Calculated properties

Ge1 Sc2 Te4 (space group C2/m, #12), substitutional magnesium on the scandium site (MgSc), at the allowed chemical potentials that minimize its formation energy | r2SCAN+rVV10 with HSE06 band edges | formation energy with Fermi level at valence band top (charge 0): 0.41 eV | formation energy with Fermi level at valence band top (charge -1): 0.41 eV